Computed values

rhombohedral TlY3O6 [R-3] by r²SCAN -> unit cell volume (hexagonal axes, Z = 6) 898.8 Å³
Tl3AsSe3 [R3m] by PBE -> cell volume V (hexagonal axes, 21 atoms) 656.5 Å³
trigonal KSmAg6Sc3NbO12 [P312] by r²SCAN -> volume of the conventional unit cell (24 atoms) 360.7 Å³
tetragonal Co7Ir [P4/mmm] by PET-OMat-S (machine-learned potential) -> unit cell volume 92.74 Å³, number of formula units Z 1, volume per atom 11.59 Å³
cubic ZnTe (zinc telluride) [F-43m] by PBE -> volume of the conventional unit cell 236.2 Å³, number of atoms in the cell 8
tetragonal BaAg3Ga [I4mm] by PET-OMat-S (machine-learned potential) -> unit cell volume (10 atoms) 248.6 Å³, volume per atom 24.86 Å³
hexagonal AlCu [P63/mmc] by PBEsol -> unit cell volume 52.84 Å³, number of formula units Z 2, volume per atom 13.21 Å³
cubic BaLaNi2S6 [Fm-3m] by PET-OMat-S (machine-learned potential) -> unit cell volume (40 atoms) 779.8 Å³, volume per atom 19.49 Å³